MACE-MPA-0 (machine-learned potential) run on AlOSc3 in #221, +3% biaxial strain in the (111) plane finished: ΔE vs. the undeformed cell = 18.90 meV atom⁻¹, mean biaxial stress (tension positive) = 5.661 GPa
SevenNet-l3i5 (machine-learned potential) run on Ga4ScTa2 in #139, +1.5% biaxial strain in the (001) plane, other dimensions held finished: ΔE vs. the undeformed cell = 5.949 meV atom⁻¹, mean biaxial stress (tension positive) = 3.452 GPa
PET-OMAD-S (machine-learned potential) run on Al7Mo6 in #166, -1% uniaxial strain along [0001] finished: ΔE vs. the undeformed cell = 1.553 meV atom⁻¹, σ_uniaxial (tensile > 0) = -3.353 GPa
DFT-LDA run on CsCuSe in #63, +2.4% uniaxial strain along [100], other dimensions held finished: ΔE vs. the undeformed cell = 1.686 meV atom⁻¹, σ_uniaxial (tensile > 0) = 0.660 GPa
SevenNet-0 (machine-learned potential) run on CaHf2O6Pb in #44, +2% biaxial strain in the (100) plane finished: ΔE vs. the undeformed cell = 9.999 meV atom⁻¹, mean biaxial stress (tension positive) = 5.731 GPa
PET-OMat-S (machine-learned potential) run on SnSi7C3Ge5 in R3m, +0.75% shear strain between [1-100] and [11-20] finished: ΔE vs. the undeformed cell = 0.144 meV atom⁻¹, τ_shear = 0.363 GPa
AM05 run on Cd3Mg2S5 in #160, +0.75% biaxial strain in the (0001) plane finished: ΔE vs. the undeformed cell = 0.860 meV atom⁻¹, mean biaxial stress (tension positive) = 0.735 GPa
PET-OMat-S (machine-learned potential) run on GaNbRu3Ti in #38, -1.5% uniaxial strain along [001] finished: ΔE vs. the undeformed cell = 2.531 meV atom⁻¹, σ_uniaxial (tensile > 0) = -3.557 GPa
rVV10 run on O3Sb2 in #14, -1.2% biaxial strain in the (010) plane finished: ΔE vs. the undeformed cell = 1.599 meV atom⁻¹, mean biaxial stress (tension positive) = -1.258 GPa
rVV10 run on C6H11NO5 in P1, +1.5% uniaxial strain along [010] finished: ΔE vs. the undeformed cell = 0.236 meV atom⁻¹, σ_uniaxial (tensile > 0) = 0.602 GPa
DFT (PBEsol) run on Cu2Se4Tl2Zr in #12, +1% biaxial strain in the (001) plane, other dimensions held finished: ΔE vs. the undeformed cell = 1.353 meV atom⁻¹, mean biaxial stress (tension positive) = 1.077 GPa
MACE-MPA-0 (machine-learned potential) run on Fe3Ni2 in P4/mmm, +1.6% uniaxial strain along [100] finished: ΔE vs. the undeformed cell = 2.042 meV atom⁻¹, σ_uniaxial (tensile > 0) = 3.467 GPa
MACE-MPA-0 (machine-learned potential) run on Mo2Rh3RuSi2 in #107, -2.4% uniaxial strain along [110], other dimensions held finished: ΔE vs. the undeformed cell = 12.60 meV atom⁻¹, σ_uniaxial (tensile > 0) = -12.86 GPa
r²SCAN+rVV10 run on HfS3 in #11, +5.4% shear strain between [100] and [010] finished: ΔE vs. the undeformed cell = 7.047 meV atom⁻¹, τ_shear = 2.057 GPa
PET-OMAD-S (machine-learned potential) run on TaMoN in P4/nmm, +2% uniaxial strain along [001] finished: ΔE vs. the undeformed cell = 6.884 meV atom⁻¹, σ_uniaxial (tensile > 0) = 8.812 GPa
PET-OMat-S (machine-learned potential) run on Al2GaN4Sc in #25, +3% biaxial strain in the (001) plane finished: ΔE vs. the undeformed cell = 12.67 meV atom⁻¹, mean biaxial stress (tension positive) = 5.575 GPa
EAM (force field) run on Ag7Al3 in #12, +2.25% shear strain between [001] and [010] finished: ΔE vs. the undeformed cell = 1.152 meV atom⁻¹, τ_shear = 0.974 GPa
PET-MAD-S 1.6 (machine-learned potential) run on Si in #12, +1.2% biaxial strain in the (010) plane finished: ΔE vs. the undeformed cell = 3.756 meV atom⁻¹, mean biaxial stress (tension positive) = 2.259 GPa
DFT (r2SCAN) run on Mg3N2 in #167, +0.5% uniaxial strain along [0001] finished: ΔE vs. the undeformed cell = 0.157 meV atom⁻¹, σ_uniaxial (tensile > 0) = 0.960 GPa
DFT (PBEsol) run on As4CdHgSr4 in #8, +1% biaxial strain in the (001) plane, other dimensions held finished: ΔE vs. the undeformed cell = 2.005 meV atom⁻¹, mean biaxial stress (tension positive) = 1.124 GPa
CHGNet 0.3.0 (machine-learned potential) run on BrClH2O2PbSr in #156, +1.6% uniaxial strain along [11-20], other dimensions held finished: ΔE vs. the undeformed cell = 0.681 meV atom⁻¹, σ_uniaxial (tensile > 0) = 0.673 GPa
PET-OMAD-S (machine-learned potential) run on CuCNS in P63mc, +1.8% shear strain between [0001] and [1-100] finished: ΔE vs. the undeformed cell = 0.136 meV atom⁻¹, τ_shear = 0.154 GPa
DFT (r2SCAN) run on Hg5MgSe4Te2 in #156, +2% biaxial strain in the (0001) plane, other dimensions held finished: ΔE vs. the undeformed cell = 7.716 meV atom⁻¹, mean biaxial stress (tension positive) = 1.909 GPa
r²SCAN+D4 run on CdGa2O4 in #111, +2.4% biaxial strain in the (001) plane, other dimensions held finished: ΔE vs. the undeformed cell = 10.98 meV atom⁻¹, mean biaxial stress (tension positive) = 5.055 GPa